Task: estimate the r2SCAN meta-GGA result for tetragonal NiRh4CuAl2 (space group P4/mmm).
Answer: electric field gradient (EFG) Vzz at nickel nuclei 1.73 ×10²¹ V/m², quadrupole asymmetry parameter for nickel 0.00, absolute value of eQV_zz/h at the nickel nucleus 6.77 MHz, highest-frequency Ni NQR line 3.38 MHz, electric field gradient (EFG) Vzz at rhodium nuclei 1.89 ×10²¹ V/m² and quadrupole asymmetry parameter for rhodium 0.62

Q: What does r2SCAN+rVV10 give for monoclinic BaAu2GeSe2S2 (space group C2)?
A: The electric field gradient (EFG) Vzz at barium nuclei is -7.16 ×10²¹ V/m², the quadrupole asymmetry parameter for barium is 0.65, the absolute value of eQV_zz/h at the barium nucleus is 40.8 MHz, the highest-frequency Ba NQR line is 21.8 MHz and the electric field gradient (EFG) Vzz at germanium nuclei is 1.02 ×10²¹ V/m².